Computed values

| Compound | Symmetry | Case | Functional | Remark | Result |
|---|---|---|---|---|---|
| orthorhombic Ba5Se4S | Immm, #71 | Br atom occupying a Se lattice site, 4j site at (0.5, 0, 0.3) | r2SCAN+rVV10 with HSE06 band edges | - | transition level above valence band (+1/0) 2.80 eV; transition level below conduction band (+1/0) 0.04 eV |
| monoclinic HfO2 | P21/c, #14 | H interstitial | r2SCAN | - | transition level above valence band (+1/-1) 3.25 eV |
| triclinic C3H4BN2Cl3 | P-1, #2 | O atom occupying a Cl lattice site, 2i position, fractional coordinates 0.26, 0.25, 0.94 | HSE06 | - | transition level above valence band (+1/0) 0.80 eV; transition level below conduction band (+1/0) 4.89 eV; transition level above valence band (0/-1) 1.37 eV; transition level below conduction band (0/-1) 4.32 eV |
| monoclinic BaMo3O10 | P21/c, #14 | N atom occupying an O lattice site, reduced coordinates (0.37, 0.12, 0.11), position 4e | HSE06 | - | transition level above valence band (+3/+2) 1.97 eV; transition level below conduction band (+3/+2) 1.80 eV |
| AlN | - | Si–Zn defect pair (Si_Al–Zn_Al) | HSE06 | at or just beyond a band edge in HSE06 | transition level above valence band (0/-2) 5.95 eV; transition level below conduction band (0/-2) -0.35 eV |
| monoclinic ZrO2 | P21/c | F on O's site next to interstitial H | r2SCAN | at or just beyond a band edge in HSE06 | transition level above valence band (0/-2) 4.52 eV |
| triclinic C8H13CdCl2N5O4 | P-1, #2 | H vacancy | HSE06 | - | transition level above valence band (+1/-1) 2.25 eV; transition level below conduction band (+1/-1) 2.20 eV |
| monoclinic Ag2Al2Se3S | C2, #5 | H interstitial | HSE06 | - | transition level above valence band (+1/-1) 1.61 eV; transition level below conduction band (+1/-1) 0.89 eV |
| Cu2InGaO4 | P-3m1 | Si on Ga's site | HSE06 | - | transition level above valence band (+1/0) 1.79 eV; transition level below conduction band (+1/0) 0.07 eV |
| monoclinic SrMgP3O2N5 | P21/c, #14 | N-on-O antisite defect, reduced coordinates (0.21, 0.09, 0.13), position 4e | DD-RSH-CAM | - | transition level above valence band (0/-1) 1.95 eV; transition level below conduction band (0/-1) 4.99 eV |
| orthorhombic Mg2SiSe4 | Pnma, #62 | F atom occupying a Se lattice site, on the 4c site with fractional coordinates (0.41, 0.25, 0.26) | r2SCAN with HSE06 band edges | - | transition level above valence band (+1/-1) 1.99 eV; transition level below conduction band (+1/-1) 1.08 eV |
| CdTe | - | Ga–vacancy defect pair (Ga_Cd–V_Cd) | HSE06 | - | transition level above valence band (+1/-1) 0.33 eV; transition level below conduction band (+1/-1) 1.18 eV |
| triclinic CaGeO3 | P-1, #2 | H interstitial | HSE06 | - | transition level above valence band (+1/-1) 4.21 eV; transition level below conduction band (+1/-1) 1.01 eV |
| β-Si3N4 | P63/m, #176 | C–vacancy defect pair (C_N–V_N) | HSE06 | - | transition level above valence band (+2/0) 1.10 eV; transition level below conduction band (+2/0) 4.67 eV; transition level above valence band (0/-1) 3.52 eV; transition level below conduction band (0/-1) 2.26 eV; transition level above valence band (-1/-2) 3.76 eV; transition level below conduction band (-1/-2) 2.02 eV |
| Ga4TiO8 | C2/m | O vacancy, site 4i at 0.17 0 0.22 | r2SCAN with HSE06 band edges | further charges may be stable | transition level above valence band (+2/0) 3.55 eV; transition level below conduction band (+2/0) 0.71 eV |
| a-Na0.2222Si0.2222O0.5556 | - | Sb atom occupying a Si site, average over sites | HSE06 | this method failed its lab check; a learned potential made the glass; HSE06 spreads holes too much in silica | transition level above valence band (+1/0) 2.54 eV; transition level below conduction band (+1/0) 2.68 eV; transition level above valence band (0/-1) 2.26 eV; transition level below conduction band (0/-1) 2.95 eV; transition level above valence band (+1/-1) 2.40 eV; transition level below conduction band (+1/-1) 2.81 eV |
| monoclinic RuPS | P21/c, #14 | As atom occupying a S lattice site | r2SCAN with HSE06 band edges | - | transition level above valence band (+1/-1) 0.46 eV; transition level below conduction band (+1/-1) 0.78 eV |
| Ge(SeO3)2 | P21/c | S on O's site, site 4e at 0.29 0.71 0.59 | DD-RSH-CAM | - | transition level above valence band (+4/0) 2.35 eV; transition level below conduction band (+4/0) 5.46 eV |
| monoclinic AgCdInSe3 | Cm, #8 | Cd vacancy | r2SCAN+rVV10 with HSE06 band edges | further charges may be stable | transition level above valence band (-1/-2) 0.46 eV; transition level below conduction band (-1/-2) 0.28 eV |
| rhombohedral MgAl2TiO6 | R3, #146 | H interstitial | r2SCAN with HSE06 band edges | - | transition level above valence band (+1/-1) 4.26 eV; transition level below conduction band (+1/-1) 0.98 eV |
| monoclinic K4B10O15(OH)4 | C2/c, #15 | Pm atom occupying a K lattice site, 8f site at (0.22, 0.39, 0.35) | HSE06 | 4f levels left out | transition level above valence band (+2/+1) 4.10 eV; transition level below conduction band (+2/+1) 2.91 eV; transition level above valence band (+1/0) 5.08 eV; transition level below conduction band (+1/0) 1.93 eV; transition level above valence band (0/-1) 5.82 eV; transition level below conduction band (0/-1) 1.19 eV |
| A-La2O3 | - | vacancy–H defect pair (V_La–H_i) | HSE06 | the host may rearrange around v_La–H_i(+1); the host may rearrange around v_La–H_i(0) | transition level above valence band (+1/0) 0.98 eV; transition level below conduction band (+1/0) 4.33 eV |
| ZrS2 | P63mc | interstitial S | DD-RSH-CAM | - | transition level above valence band (+2/0) 0.72 eV; transition level below conduction band (+2/0) 1.26 eV; transition level above valence band (0/-2) 1.86 eV; transition level below conduction band (0/-2) 0.12 eV |
| monoclinic AsSe2 | C2, #5 | F atom occupying a Se lattice site, on the 4c site with fractional coordinates (0.17, 0.79, 0.85) | DD-RSH-CAM | - | transition level above valence band (+1/0) 1.23 eV; transition level below conduction band (+1/0) 0.60 eV; transition level above valence band (0/-1) 1.24 eV; transition level below conduction band (0/-1) 0.58 eV |
| cubic Mg3ZnS4 | P-43m, #215 | Mg self-interstitial | r2SCAN with HSE06 band edges | further charges may be stable | transition level above valence band (+2/0) 3.29 eV; transition level below conduction band (+2/0) 0.81 eV |
| monoclinic Mg5CdS6 | C2/m, #12 | N atom occupying a S lattice site, 8j site at (0.24, 0.17, 0.25) | r2SCAN with HSE06 band edges | - | transition level above valence band (+1/0) 0.30 eV; transition level below conduction band (+1/0) 2.76 eV; transition level above valence band (0/-1) 0.48 eV; transition level below conduction band (0/-1) 2.59 eV |
| scheelite-type YTaO4 | - | Mg atom occupying an Y lattice site | HSE06 | - | transition level above valence band (+1/-1) 1.10 eV; transition level below conduction band (+1/-1) 4.96 eV |
| cubic Mg3As2 | Ia-3, #206 | Cu atom occupying a Mg lattice site | r2SCAN with HSE06 band edges | further charges may be stable | transition level above valence band (0/-1) 0.80 eV; transition level below conduction band (0/-1) 1.25 eV |
| orthorhombic La2CuGaSe5 | Cmc21, #36 | Ga vacancy | HSE06 | - | transition level above valence band (-1/-3) 0.99 eV; transition level below conduction band (-1/-3) 0.41 eV |
| Li2PtH6 | Fm-3m | H vacancy | HSE06 | - | transition level above valence band (+1/0) 2.62 eV; transition level below conduction band (+1/0) 1.27 eV; transition level above valence band (0/-1) 3.00 eV; transition level below conduction band (0/-1) 0.89 eV |
| chalcopyrite MgSiP2 | - | C atom occupying a P lattice site | r2SCAN with HSE06 band edges | further charges may be stable | transition level above valence band (0/-1) 0.35 eV; transition level below conduction band (0/-1) 1.65 eV |
| tetragonal MgHgTe2 | I-42d, #122 | Li atom occupying a Mg lattice site | r2SCAN+rVV10 with HSE06 band edges | - | transition level above valence band (+1/-1) 0.20 eV; transition level below conduction band (+1/-1) 1.43 eV |